DFT results

## Ca2Ir4Ge3As (P-4m2)
r²SCAN results
unscreened free-carrier plasma energy ħω_p: 3.82 eV
minimum unscreened plasma energy over polarizations: 2.22 eV
lowest plasmon energy ħω_pl: 18.57 eV
localised surface plasmon Q factor (−ε1/ε2) for 633 nm light: 0.33
solar absorptance at zero transmittance: 42 %
T_lum (film thickness 10 nm): 31 %

## PbRuTeO6 (P312)
HSE results
mean atomic volume: 14.3 A^3/atom

## Ca4Si2O7F2 (P21/c), substitutional S on the F site, site 4e at 0.43 0.51 0.6
r²SCAN with HSE06 band edges results
photoluminescence linewidth at 300 K for recombination of a conduction-band electron with the defect in charge state 0: 0.70 eV

## ZrPdPtTl (F-43m)
SevenNet-0 (machine-learned potential) results
mean atomic volume: 18.9 A^3/atom

## SmAg2Si2 (I4/mmm)
r²SCAN results
reflectance at 450 nm: 45 %
reflectance at 550 nm: 45 %
reflectance at 633 nm: 49 %
reflectance at 650 nm: 50 %

## SrAs2O6 (P-31m)
GGA-PBEsol results
⟨ε∞⟩: 3.535
n∞ (orientational average): 1.880
refractive index difference ne − no: -0.179

## LaMg4Ni2 (Cmmm)
r²SCAN results
imaginary dielectric function ε2 (interband only) at 0.5 eV: 116
imaginary dielectric function ε2 (interband only) at 0.75 eV: 56
imaginary dielectric function ε2 (interband only) at 1 eV: 29
imaginary dielectric function ε2 (interband only) at 1.25 eV: 25
imaginary dielectric function ε2 (interband only) at 1.5 eV: 27
imaginary dielectric function ε2 (interband only) at 2 eV: 18

## Ta2CrB6 (P6/mmm)
r²SCAN results
μ_0M_s: 0.36 T
P(EF): -5 %

## ordered HgSe0.25Te0.75 (R3m)
M06-2X results
computed VBM–CBM gap: 1.90 eV

## CaGa3CmO7 (P21)
r²SCAN results
energy above hull (E_hull): 21 meV/atom
cohesive energy: 5.47 eV/atom
theoretical density: 6.21 g/cm³
total magnetization: 0.00 μB per formula unit
formation energy with SOC: -2.602 eV/atom

## ordered Cs0.5Rb0.5TlHgS2 (P2), +1% biaxial strain in the (001) plane
r²SCAN+D4 results
computed VBM–CBM gap: 1.81 eV

## La3In2 (Immm)
r²SCAN results
mean atomic volume: 32.2 A^3/atom

## Ag2Ta4O11 (R-3c)
r²SCAN+rVV10 results
K0: 191 GPa

## rhodonite (MnSiO3)
r²SCAN+U results
K0: 102 GPa
lab value: MnSiO3 (clinopyroxene P21/c): bulk modulus 102 GPa

## tetragonal Cu2HgI4, +1.5% uniaxial strain along [001]
GGA-PBEsol results
lowest optical phonon frequency at Γ (imaginary shown as negative): 38.40 cm-1

## hexagonal MoSe2(0001) covered by body-centered cubic Nb(110)
r²SCAN+rVV10 results
remark: this method failed a lab check: work of separation
work of interfacial separation: 1.53 J m⁻²